First-principles data

Within DFT-r2SCAN, the (10-10) surface of hexagonal Li3P (P63/mmc) (ending in half a plane of Li over Li2P, from the bulk band edges) is found to have a surface ionization potential of 3.07 eV.

pyrochlore Lu2Ti2O7(1 1 0) (terminated by a half layer of LuTi over 2 O, from the bulk band edges) was studied in DFT-r2SCAN, where its surface ionization potential equals 6.34 eV.

Ca1 La2 Mo1 O6(1 0 -1) (P21/c) (terminated by O over O and O, from the bulk band edges) was studied in DFT-HSE06, where its surface ionization potential equals 3.83 eV.

ordered Ba0.75Sr0.25O(2 0 1) (Cmmm) (terminated by Ba3SrO4 over Ba3SrO4, from the bulk band edges) was studied in DFT-HSE06, where its surface ionization potential equals 3.92 eV.

Within WC, a freestanding sheet of ordered W0.5Mo0.5S1.5Te0.5 (remark: doubtful) is found to have an ionization potential of 5.87 eV.

O6 Sn1 Sr1 Te1(11-20) (P312) (film 10.7 angstroms in thickness) was studied in DFT-PBEsol, where its surface ionization potential equals 6.83 eV.

Within DFT-r2SCAN, F6 Sr1 Zr1(1 1 1) (Cmme) (terminated by F over F and ZrF, from the bulk band edges) is found to have a surface ionization potential of 9.44 eV.

Within HSE12, a neutral sulfur vacancy (next to 1 In and 2 Sc) in a sheet of In1 S3 Sc1 (supercell of 20 atoms) (remark: doubtful) is found to have an ionization potential of 6.78 eV.

The (001) surface of Ba2IrO5 (Pnma) (ending in Ba over O, from the bulk band edges) was studied in DFT-r2SCAN, where its surface ionization potential equals 3.47 eV.

F4 La2 Te1(10-14) (R-3m) (terminated by F over F and La, from the bulk band edges) was studied in DFT-r2SCAN, where its surface ionization potential equals 4.94 eV.

Within r2SCAN+rVV10, Ca2 P2 Sr1(0001) (P-3m1) (terminated by Ca over P, from the bulk band edges) is found to have a surface ionization potential of 3.02 eV.

As6 Ca5 Sn2(0 1 0) (Pbam) (terminated by Ca over As, from the bulk band edges) was studied in r2SCAN+rVV10, where its surface ionization potential equals 2.65 eV.

Within r2SCAN+U, Co1 Cr1 O6 Y2(1 1 -3) (P21/c) (terminated by 3 O over O, from the bulk band edges) is found to have a surface ionization potential of 5.95 eV.

F4 Fe1 Sn1(1 0 0) (P-1) (terminated by a half layer of Fe over F, from the bulk band edges) was studied in DFT-HSE06, where its surface ionization potential equals 5.34 eV.

The (100) surface of Y2Cu2O5 (Pna21) (ending in half a plane of O over Cu, Y, half a plane of O and O, from the bulk band edges) was studied in DFT-HSE06, where its surface ionization potential equals 6.61 eV.

Be1 Te4 Zn3(1 1 0) (P-43m) (terminated by Te over 2 Zn, from the bulk band edges) was studied in DFT-HSE06, where its surface ionization potential equals 5.60 eV.

The (100) surface of NaAg4Cl5 (I4/mmm) (5.8 Å film) was studied in vdW-DF-cx (remark: doubtful: the cells may differ in a second way, such as a distortion that only some of them made, so their differences needn't come from the stated change), where its surface ionization potential equals 5.20 eV.

delafossite CuGaO2(11-20) (R-3m) (terminated by CuGaO2 over CuGaO2, from the bulk band edges) was studied in DFT-HSE06, where its surface ionization potential equals 5.42 eV.

Al4 Ba1 O12 Sb2(1 1 0) (I4/m) (terminated by a half layer of Ba over 3 O, from the bulk band edges) was studied in DFT-HSE06, where its surface ionization potential equals 6.73 eV.

Within r2SCAN+rVV10, Hg1 Rb1 Sb1 Se3(0 1 0) (P21/c) (terminated by Rb (out of RbSe) over a half layer of Hg, Se (out of RbSe) and 2 Se, from the bulk band edges) is found to have a surface ionization potential of 3.87 eV.

Within DFT-HSE06, NaCl-type SrS(2 1 0) (terminated by SrS over SrS, from the bulk band edges) is found to have a surface ionization potential of 5.22 eV.

Within DFT-r2SCAN, the (10-10) surface of Rb2Mo2O7 (P-3m1) is found to have a surface ionization potential of 6.55 eV.

Ac1 H1 O1(1 1 0) (F-43m) (film 4.1 angstroms in thickness) was studied in TM, where its surface ionization potential equals 4.27 eV.

Cu1 La1 O1 Te1(1 0 1) (P4/nmm) (terminated by Te over CuO, from the bulk band edges) was studied in DFT-HSE06, where its surface ionization potential equals 4.86 eV.